First-principles data

According to r²SCAN+rVV10 shifted to the HSE06 gap, CsAsP2Se7 (No. 5) has a n_∞ of 2.75, an electronic dielectric constant of 7.57, a refractive index n (λ = 589 nm) of 3.19, a Δn (long-wavelength limit) of 0.266, a refractive-index anisotropy at 589 nm of 0.538 and an E_onset (direct absorption, α = 1/μm) of 2.37 eV.
At the r²SCAN shifted to the HSE06 gap level, fergusonite LuNbO4 (C2/c) shows a n_∞ of 2.13, an electronic dielectric constant of 4.54, a refractive index n (λ = 589 nm) of 2.18, a Δn (long-wavelength limit) of 0.119, a refractive-index anisotropy at 589 nm of 0.130 and a reciprocal dispersive power of 37.
According to r²SCAN shifted to the HSE06 gap, AcAlTeO6 (No. 163) has a n_∞ of 1.81, an electronic dielectric constant of 3.29, a refractive index n (λ = 589 nm) of 1.84, a Δn (long-wavelength limit) of 0.007, a refractive-index anisotropy at 589 nm of 0.008 and a reciprocal dispersive power of 53.
At the r²SCAN+rVV10 shifted to the HSE06 gap level, ScIn4Cl7 (C2/m) shows a n_∞ of 2.15, an electronic dielectric constant of 4.60, a refractive index n (λ = 589 nm) of 2.29, a Δn (long-wavelength limit) of 0.141, a refractive-index anisotropy at 589 nm of 0.211 and an E_onset (direct absorption, α = 1/μm) of 2.61 eV.
According to r²SCAN+U shifted to the HSE06 gap, NaCe(CO3)2 (No. 26) has a n_∞ of 1.65, an electronic dielectric constant of 2.73, a refractive index n (λ = 589 nm) of 1.67, a Δn (long-wavelength limit) of 0.119, a refractive-index anisotropy at 589 nm of 0.123 and a reciprocal dispersive power of 71.
At the r²SCAN+rVV10 shifted to the HSE06 gap level, Ba2BeUS5 (Cmc21) shows a n_∞ of 2.29, an electronic dielectric constant of 5.26, a refractive index n (λ = 589 nm) of 2.55, a Δn (long-wavelength limit) of 0.226 and an E_onset (direct absorption, α = 1/μm) of 2.02 eV.
At the r²SCAN shifted to the HSE06 gap level, BaGdCuO2(BO3) (No. 100) shows a n_∞ of 2.03, an electronic dielectric constant of 4.14, a refractive index n (λ = 589 nm) of 2.12, a Δn (long-wavelength limit) of 0.266, a refractive-index anisotropy at 589 nm of 0.357 and a reciprocal dispersive power of 14.
At the r²SCAN+rVV10 shifted to the HSE06 gap level, Li2CaHfCl8 (No. 2) shows a n_∞ of 1.74, an electronic dielectric constant of 3.04, a refractive index n (λ = 589 nm) of 1.77, a Δn (long-wavelength limit) of 0.045, a refractive-index anisotropy at 589 nm of 0.051 and a reciprocal dispersive power of 35.
At the r²SCAN shifted to the HSE06 gap level, IrBiAs (No. 14) shows a n_∞ of 5.15, an electronic dielectric constant of 26.5, a refractive index n (λ = 589 nm) of 4.66, a Δn (long-wavelength limit) of 0.967, a refractive-index anisotropy at 589 nm of 0.820 and an E_onset (direct absorption, α = 1/μm) of 0.64 eV.
At the r²SCAN shifted to the HSE06 gap level, Y2O2Se (No. 194) shows a n_∞ of 2.24, an electronic dielectric constant of 5.00, a refractive index n (λ = 589 nm) of 2.31, a Δn (long-wavelength limit) of 0.043, a refractive-index anisotropy at 589 nm of 0.043 and a reciprocal dispersive power of 23.
At the r²SCAN shifted to the HSE06 gap level, Ge3(PO4)F3 (No. 1) shows a n_∞ of 1.71, an electronic dielectric constant of 2.93, a refractive index n (λ = 589 nm) of 1.75, a Δn (long-wavelength limit) of 0.032, a refractive-index anisotropy at 589 nm of 0.038 and a reciprocal dispersive power of 31.
According to r²SCAN shifted to the HSE06 gap, RbGeF5 (No. 123) has a n_∞ of 1.38, an electronic dielectric constant of 1.92, a refractive index n (λ = 589 nm) of 1.39, a Δn (long-wavelength limit) of 0.001, a refractive-index anisotropy at 589 nm of 0.001 and a reciprocal dispersive power of 100.